Simulation summary

KSc(CO3)2 [R-3c] was studied in DFT (r2SCAN), where its average volume per atom equals 13 A^3/atom. Hf3C2N(0 1 1) surface [Immm] (top layer N, then Hf) was studied in DFT (r2SCAN), where its E_vac − E_F equals 4.7 eV. Within Boltzmann equation in r²SCAN+rVV10, GaGeSe [R-3m] is found to have a wave-like tunneling fraction of the lattice thermal conductivity at 300 K from the Boltzmann transport equation with r2SCAN of 0.32 %, a lattice thermal conductivity anisotropy ratio κ_max/κ_min at 300 K (BTE, r2SCAN) of 8.99, a r2SCAN BTE phonon thermal conductivity κ_ph in the direction of poorest heat conduction at 300 K of 2.19 W/m·K, a mean relative spectral width of the phonon modes at 300 K from Boltzmann transport theory at the r²SCAN level of 0.63 %, an orientation-averaged phonon thermal conductivity at 300 K from r²SCAN Boltzmann transport calculations of 13.87 W/m·K and a r²SCAN+rVV10 κ_l,avg at T = 300 K and grain size d = 20 nm of 3.34 W/m·K. Ta-Si-Hf-Al-O glass (cation ratio Ta:Si:Hf:Al = 54:18:17:11) was studied in r²SCAN+rVV10 (remark: a learned potential made the glass), where its harmonic specific heat at 100 K equals 0.138 kJ/(kg K), its harmonic specific heat at 150 K equals 0.204 kJ/(kg K), its harmonic specific heat at 200 K equals 0.256 kJ/(kg K), its harmonic specific heat at 250 K equals 0.297 kJ/(kg K), its harmonic specific heat at 300 K equals 0.329 kJ/(kg K) and its harmonic specific heat at 400 K equals 0.373 kJ/(kg K). TiW4Si3 [I4/mcm] was studied in the RPA on formation and cohesion (on r²SCAN's orbitals), where its RPA cohesive energy equals 6.73 eV per atom. Within DFT-PBEsol, the Si_Co defect in Mn2CoAl [F-43m] (1 in 8) (remark: doubtful) is found to have a net μ_spin per cell of 17 Bohr magnetons and a maximum spin magnetic moment on a single atom of 2.425 Bohr magnetons. Within DFT (r2SCAN), ordered In0.75Ga0.25Sb [I212121] is found to have a ΔE_f of -0.2 eV per atom. Within DFT (r2SCAN), Na3HPo [Pm-3m] is found to have a r2SCAN gap without SOC of 2.65 eV. Within DFT (r2SCAN), Ti5IrPd4 [P4/mmm] is found to have an incompressibility of 176 GPa. Ba3Ta2S7 [Cmmm] was studied in r²SCAN+rVV10, where its average volume per atom equals 24 A^3/atom. Within DFT (r2SCAN), Zr4RuPd [P4/mmm] is found to have a root-mean-square Fermi speed ⟨v_F²⟩^(1/2) of 3.76 10⁵ m/s, an unscreened plasma frequency along a of 4.45 eV, a ħω_p,b of 4.45 eV and a plasma frequency ω_p along c of 3.08 eV. MnPd6Ag5 [Cmmm] was studied in DFT (r2SCAN), where its highest spin moment in any atom-centred sphere equals 4.24 Bohr magnetons.